DFT results

At the r2SCAN+U level, Na$_{2}$NiPd$_{2}$O$_{6}$ (space group C2/m) shows an electron effective mass of 2.20 m0.
According to r2SCAN+U+rVV10, K$_{2}$MoBr$_{4}$Cl$_{2}$ (space group C2/m) has an electron effective mass of 4.80 m0.
According to r2SCAN+rVV10, Ag$_{2}$Cu(SeO$_{3}$)$_{2}$ (space group C2/m) has an electron effective mass of 10.00 m0.
At the r2SCAN level, Ba$_{4}$Ti$_{3}$O$_{10}$ (space group I4/mmm) shows an electron effective mass of 0.73 m0.